Task: estimate the HSE06+SOC result for SrTi4(PO4)6 (space group R-3).
Answer: hole effective mass along the heaviest direction 17 m_0, m*_DOS,h 20 m_0 and hole effective density of states (Nv) at 300 K 2.3e+21 cm⁻³